DFT results

* Al₂ScBSb₄ (P3m1): GGA-PBE cell volume V 227.6 Å³, number of atoms in the cell 8, volume per atom 28.45 Å³
* pyrochlore Sn₂Dy₂O₇: r²SCAN cell volume V 1122 Å³, number of atoms in the cell 88
* AlHgSbS (R3m): PET-OMat-S (machine-learned potential) cell volume V (hexagonal axes) 344.7 Å³, number of formula units Z 3
* LiWP (Pmmn): r²SCAN cell volume V 94.56 Å³, number of atoms in the cell 6
* Cu₂AgAsS₄ (Pmn2₁): r²SCAN cell volume V 311.5 Å³, number of atoms in the cell 16, volume per atom 19.47 Å³
* PbGe₂SeTe₂ (I4/mmm): GGA-PBEsol cell volume V 320.5 Å³, number of formula units Z 2
* Ni₃PtSi₂ (P-6m2): SCAN cell volume V (6 atoms) 69.70 Å³, volume per atom 11.62 Å³
* BaB₂H₈ (R-3): r²SCAN cell volume V (hexagonal axes, Z = 3) 315.5 Å³
* Zr2Mo3Al (R-3m): SevenNet-0 (machine-learned potential) cell volume V (hexagonal axes) 327.9 Å³, number of formula units Z 3
* ScAlCl6 (R3): r2SCAN+D3(BJ) cell volume V (hexagonal axes) 570.2 Å³, number of atoms in the cell 24
* SrPdAs (P-6m2): SOGGA cell volume V 68.56 Å³, number of atoms in the cell 3
* Sn₂SbAuS₅ (P3m1): GGA-PBE cell volume V (Z = 1) 221.7 Å³
* Cu₂MgLa (Pmmn): r²SCAN cell volume V 166.4 Å³, number of atoms in the cell 8, volume per atom 20.80 Å³
* VZr₂CN₂ (P3m1): GGA-PBEsol cell volume V 65.36 Å³, number of formula units Z 1, volume per atom 10.89 Å³
* SnCdSe2 (P4/mmm): GGA-PBE cell volume V (Z = 1) 102.4 Å³
* BaGe₂ (P-3m1): r²SCAN cell volume V (3 atoms) 83.82 Å³